Computed values

Zn7Se4S2Te (No. 8) by PBEsol → unit cell volume 619.5 Å³, number of atoms in the cell 28
ZrTi4Mn (No. 2) by PBEsol → cell volume 97.56 Å³, number of atoms in the cell 6
Sc5AlN6 (No. 12) by PBEsol → conventional cell volume 257.0 Å³, number of formula units Z 2
Pd5SnTe2 (Pbam) by r2SCAN → conventional cell volume (16 atoms) 296.2 Å³
LiWO2 (No. 166) by PBEsol → unit cell volume (hexagonal axes) 107.2 Å³, number of formula units Z 3
YTh2S4 (No. 123) by r2SCAN → volume of the conventional unit cell 177.4 Å³, number of atoms in the cell 7
α-PbO2-type GeO2 by PBEsol → unit cell volume (12 atoms) 110.8 Å³
A15 Ta3Au by rev-vdW-DF2 → volume of the conventional unit cell 141.3 Å³, number of atoms in the cell 8
Sr2BeAs2 (No. 36) by HSE06 → unit cell volume 532.9 Å³, number of atoms in the cell 20
KLiTa2O6 (No. 25) by HSE06 → unit cell volume 125.6 Å³, number of formula units Z 1
Ti2NbPd (No. 123) by r2SCAN → conventional cell volume (Z = 1) 65.56 Å³
SbGa3NAs3 (No. 6) by OFR2 → unit cell volume 165.1 Å³, number of atoms in the cell 8